Simulation summary

We ran Tersoff (force field) on Ge3Si11 (#160) and found that its cell volume (hexagonal axes) is 863.3 Å³ and its number of formula units Z is 3. When TiTa2Mo3 (#123) is calculated with EAM (force field), the unit-cell volume is 99.55 Å³ and the number of atoms in the cell is 6.